Computed values

cubic antiperovskite Na3HTe, temperature: 900, bands: hse06, carriers: holes, doping: 19 / AMSET without the carriers' screening of phonons (r2SCAN's bands fitted to HSE06's, with spin-orbit coupling) / thermoelectric power from AMSET for 10¹⁹ holes/cm³ at 900 K 640 μV/K / (S²σ)_max for hole doping (AMSET, T = 900 K) 10.2 μW/(cm K²) / AMSET best-axis power factor S²σ at optimal hole doping at 900 K 10.2 μW/(cm K²) / ratio of the maximum p-type power factor along the best axis to the worst-axis power factor at the same carrier concentration (AMSET, 900 K) 1.0 / dimensionless figure of merit at 900 K, optimized over hole concentration, for an assumed phonon thermal conductivity 0.76